compound	space group	case	method	cell volume per atom [Å³ per atom]
CaPt2Al3	C2/m, no. 12	-	r2SCAN	19.1
CaZn3In	I4mm, no. 107	+2% (100) biaxial strain	PBEsol	20.5